- AgInSnS₄ (P4₁22, no. 91), carriers: both: HSE06 with spin-orbit coupling where it matters, averaged at 300 K, over all directions direction-averaged hole mass from HSE06 0.90 mₑ